With vdW-DF-cx, we obtain for Cu2V in Immm a DOS near EF (about ±0.2 eV) of 0.675 states/eV per atom and an average Fermi velocity of 2.610 10⁵ m/s.
With DFT (PBEsol), we obtain for Ta2Co3Cu in R-3m a mass per unit volume of 13.40 g/cc, a mean NN distance of 2.474 angstrom, a lattice parameter a of 4.764 angstrom, a lattice constant c of 11.39 angstrom and an average nearest-neighbor distance at the 16-coordinate Ta site of 2.802 angstrom.